Calculated properties

YNiCoO4 (space group P-1)
functional: r2SCAN+U
maximum atomic magnetic moment μ_max: 2.98 Bohr magnetons
saturation magnetic polarisation Js: 0.15 T